DFT results

formula, symmetry, system, functional, remark, net moment [μB/atom]
Ba3Si4B4O17, P-1, -, r2SCAN, -, 0.0
Fe2Ir, I4/mmm, -, r2SCAN, -, 2.3
Zr2AsTe2, R-3m, -, r2SCAN, -, 0.0
Na3Fe2SbO6, C2/m, -, PBE, -, 0.0
RbIBr2, R-3m, -, r²SCAN+rVV10, -, 0.0
MgMnF4, Cmmm, +1% uniaxial strain along [010], RPBE, -, 0.8
Pd6InPb, Fm-3m, -, r2SCAN, -, 0.0
CaCr3O4, Pm-3n, -, r2SCAN, -, 0.0
TiAgNiAl, P4mm, -, WC, doubtful, 0.1
Y2MnFeO6, P21/c, -, r2SCAN, the magnetic order is undecided, 0.1
Ba2Zn3Bi4, P4mm, -, r²SCAN+rVV10, -, 0.0
Ca2CoMnO6, P21/c, -, r²SCAN+U, -, 0.4